Computed values

triclinic SrCo2(AsO4)2 (P-1, no. 2) / r2SCAN+U / electrons per atom (filled shells, Co 3d): 7.2 / band centre from the valence band top (filled shells, Co 3d): -2.48 eV / electrons per atom (filled shells, As 4s): 0.5 / band centre from the valence band top (filled shells, As 4s): -9.01 eV / electrons per atom (filled shells, As 4p): 1.2 / band centre from the valence band top (filled shells, As 4p): -5.38 eV
PbS(100)/MgTa2O6(100) junction / r2SCAN+rVV10 with HSE06 band edges / valence offset (film less substrate): 3.28 eV